First-principles data

* NbClF8 (#54): r2SCAN+rVV10 formation energy relative to the convex hull 0.0 meV atom⁻¹, crystal binding energy relative to isolated atoms 3.83 eV atom⁻¹, density ρ 3.23 g/cm³
* Ti5Mn4In (#123): DFT-r2SCAN perceptual lightness L* 78, CIELAB a* 0.00, CIE b* 2, chroma C* 2
* TlSn2VBr8 (P-1): r2SCAN+U+rVV10 effective density of states in the valence band at 300 K 1.5e+20 cm^-3, spacing between the uppermost valence band and the next one of like spin 0.13 eV, energy spacing ΔE between the α- and β-spin valence-band tops 0.08 eV
* Pd9InAl2 (#123): DFT-r2SCAN Pd 4d partial density of states at the Fermi level per eV per Pd atom 0.76, In 5s partial density of states at the Fermi level per eV per In atom 0.16, In 5p partial density of states at the Fermi level per eV per In atom 0.15, Al 3p partial density of states at the Fermi level per eV per Al atom 0.13
* Hf on ZnS(110): DFT-r2SCAN areal energy density of the interface -0.708 J m-2
* MgZn2S3 (#36): DFT-HSE06 ε_inf 4.59, real part of the refractive index 2.14, birefringence Δn 0.023, sub-gap reflectivity R 0.132, electronic contribution to the polarizability 16.1 Å³ per formula unit
* L12 CoNi3 (Pm-3m), double counting: fixed, bands: r2scan, kelvin: 600: r2SCAN+DMFT at 600 K with a fixed double counting magnetic-ion contribution to the states at the poorer edge of the DMFT gap (0 if there is no gap or a wide band sets it) 0.00 %
* Pb3CdSSe3 (Imm2), -1% biaxial strain in the (001) plane: rVV10 V/N 27.8 A^3/atom
* Ba2Sb (#139), (110) facet, top layer a half-occupied layer of Ba, then BaSb: r2SCAN+rVV10 tensile surface stress τ averaged over in-plane directions 0.5 N/m
* Sb3Ga4P6As (#160): MACE-MPA-0 (machine-learned potential) (remark: without LO-TO splitting) highest Γ-point phonon frequency 347 cm⁻¹
* Ru5Ga4Ge (#123): DFT-r2SCAN shear elastic modulus 91.0 GPa, Young's modulus 241 GPa, Poisson's ratio ν 0.32, density ρ 10.5 g/cm³, bulk modulus B 227 GPa, A^U 0.03
* KYP4O12 (#15), at T = 300 K: DFT-r2SCAN cutoff frequency for 50% of the phonon heat transport in 100 nm grains 73 cm⁻¹, cutoff frequency for 90% of the phonon heat transport in 100 nm grains 474 cm⁻¹
* Ni2RhPt8 (#12): DFT-r2SCAN Ni 3d PDOS per atom integrated over occupied states 8.7, band center ε_3d − EF of occupied Ni states -2.25 eV, Rh 4d PDOS per atom integrated over occupied states 8.2, band center ε_4d − EF of occupied Rh states -2.63 eV, Pt 5d PDOS per atom integrated over occupied states 8.9, band center ε_5d − EF of occupied Pt states -3.55 eV
* Ca2Pt3Al4Ge (#115): DFT-r2SCAN density of electronic states at εF 0.42 per eV per atom
* Ag2Al2Se3S (#5), Co_Al defect: r2SCAN with HSE06 band edges (remark: further charges may be stable) ZPL energy for electron capture by the 0 charge state 1.52 eV, E_rel (e⁻ capture at q = 0) 0.15 eV, luminescence band maximum for radiative capture of an electron by the defect with charge 0 1.38 eV, emission linewidth at 300 K for electron capture by the 0 charge state 0.21 eV
* La5Ni6In11 (Cmmm): DFT-r2SCAN average atomic basin volume of lanthanum from Bader analysis 23.1 Å3, average atomic basin volume of nickel from Bader analysis 17.4 Å3, average atomic basin volume of indium from Bader analysis 24.0 Å3
* URuIr2 (#123): derived from the RPA on the volume (on r2SCAN's orbitals) ρ_RPA 18.58 g/cm³
* Sc2O2Te (I4/mmm): DFT-r2SCAN K0 98 GPa
* La3Ge2Cl (C2/m), (10-1) surface: DFT-r2SCAN WF 3.22 eV
* TaSn2SSe5 (#156): r2SCAN+D3(BJ) density of states within about 0.2 eV of the Fermi energy 0.270 states/eV per atom
* ScGe (#63): DFT-r2SCAN elastic constant C11 172 GPa, elastic constant C12 41.1 GPa, elastic constant C13 81.6 GPa, elastic constant C22 224 GPa, elastic constant C23 25.4 GPa, elastic constant C33 185 GPa
* Th2OsInPb (#11): DFT-r2SCAN interband part of Im ε(ω) at a photon energy of 0.5 eV 85, interband part of Im ε(ω) at a photon energy of 0.75 eV 54, interband part of Im ε(ω) at a photon energy of 1 eV 43, interband part of Im ε(ω) at a photon energy of 1.25 eV 37, interband part of Im ε(ω) at a photon energy of 1.5 eV 30, interband part of Im ε(ω) at a photon energy of 2 eV 20
* HfAl2Si (#63): DFT-r2SCAN density of electronic states at εF 0.29 per eV per atom
* CdSn0.9Ge0.1As2 (I-42d), random alloy: r2SCAN+rVV10 average first-neighbour Sn–As interatomic distance 2.61 Å, average first-neighbour Ge–As interatomic distance 2.45 Å